Computed values

[DFT-r2SCAN] Na3UTe4 [P2/c, monoclinic]: conventional cell volume (16 atoms) = 518.4 Å³
[DFT-r2SCAN] Mn2Al3 [P4_132, cubic]: conventional cell volume (20 atoms) = 279.4 Å³
[DFT-r2SCAN] GeZrO3 [Pm-3m, cubic]: conventional cell volume (Z = 1) = 69.33 Å³
[r2SCAN+rVV10] Au3Al [Immm]: conventional cell volume (Z = 2) = 133.5 Å³, volume per atom = 16.68 Å³
[DFT-PBEsol] Pd5Au4 [C2/m, monoclinic]: conventional cell volume (Z = 2) = 280.6 Å³
[r2SCAN+rVV10] In2BiS [I41/amd]: conventional cell volume = 418.2 Å³, number of formula units Z = 4, volume per atom = 26.14 Å³
[DFT-r2SCAN] SrPt2P2 [P4/nmm]: conventional cell volume (Z = 2) = 180.6 Å³
[MACE-MPA-0 (machine-learned potential)] CoFe [P-6m2, hexagonal]: conventional cell volume (2 atoms) = 23.17 Å³
[DFT-r2SCAN] NiAgCu2 [P2/m, monoclinic]: conventional cell volume (4 atoms) = 50.79 Å³
[DFT-r2SCAN] CdZn2HgSe2Te2 [Cmm2, orthorhombic]: conventional cell volume = 460.1 Å³, number of atoms in the cell = 16
[Stillinger-Weber (force field)] cadmium sulfide [Cm, monoclinic]: conventional cell volume (16 atoms) = 397.3 Å³, volume per atom = 24.83 Å³
[SevenNet-0 (machine-learned potential)] Zn4InGaO7 [P6_3/mmc, hexagonal]: conventional cell volume (26 atoms) = 320.2 Å³
[r2SCAN+D3] tetragonal cerium dicarbide [I4/mmm, tetragonal]: conventional cell volume (6 atoms) = 91.44 Å³
[DFT-r2SCAN] Sr7Au3 [P6_3mc, hexagonal]: conventional cell volume = 770.6 Å³, number of atoms in the cell = 20
[r2SCAN+D3(BJ)-ATM] TiBi2 [Fddd]: conventional cell volume = 1148 Å³, number of atoms in the cell = 48, volume per atom = 23.91 Å³
[r2SCAN+rVV10] YCu3Cr4O12 [Im-3, cubic]: conventional cell volume (40 atoms) = 377.2 Å³
[rigid-ion Morse (force field)] Ti2SiO6 [C2, monoclinic]: conventional cell volume (Z = 2) = 298.5 Å³
[DFT-r2SCAN] Zr4N5 [R-3m, rhombohedral]: conventional cell volume (hexagonal axes, 27 atoms) = 332.9 Å³
[r2SCAN+rVV10] LiNiCuZnSb2 [I2_12_12_1, orthorhombic]: conventional cell volume (24 atoms) = 415.2 Å³, volume per atom = 17.30 Å³
[vdW-DF2] B2 YRh [Pm-3m]: conventional cell volume (2 atoms) = 43.34 Å³
[DFT-PBEsol] Cd2Hg3S2Se3 [Cm, monoclinic]: conventional cell volume = 545.1 Å³, number of formula units Z = 2
[DFT-PBEsol] Be2Zn3Se5 [R3m, rhombohedral]: conventional cell volume (hexagonal axes) = 604.9 Å³, number of atoms in the cell = 30, volume per atom = 20.16 Å³
[MS-PBEl] In4AlP3N2 [Cm, monoclinic]: conventional cell volume = 407.7 Å³, number of atoms in the cell = 20, volume per atom = 20.39 Å³
[DFT (LDA)] Zr3HfO8 [Pmm2, orthorhombic]: conventional cell volume = 128.9 Å³, number of atoms in the cell = 12
[DFT-r2SCAN] Ca3Sn3O4 [R-3m, rhombohedral]: conventional cell volume (hexagonal axes, Z = 3) = 539.7 Å³, volume per atom = 17.99 Å³
[MACE-MPA-0 (machine-learned potential)] Ba3SnNb2O9 [P4/mmm]: conventional cell volume = 218.7 Å³, number of formula units Z = 1
[DFT (LDA)] CaSnN2 [I-42d, tetragonal]: conventional cell volume = 243.0 Å³, number of atoms in the cell = 16, volume per atom = 15.19 Å³
[optB86b-vdW] Ba4Bi4I3 [I4/mmm]: conventional cell volume = 868.6 Å³, number of formula units Z = 2
[r2SCAN+rVV10] L10 FeAu: conventional cell volume = 29.68 Å³, number of formula units Z = 1
[MACE-MPA-0 (machine-learned potential)] wurtzite GaP [P63mc]: conventional cell volume (Z = 2) = 83.97 Å³
[r2SCAN+rVV10] Tl2SnS2 [P-3m1, trigonal]: conventional cell volume (Z = 1) = 137.6 Å³
[PET-OMat-S (machine-learned potential)] CaCu3Ge [P4mm, tetragonal]: conventional cell volume = 86.47 Å³, number of atoms in the cell = 5, volume per atom = 17.29 Å³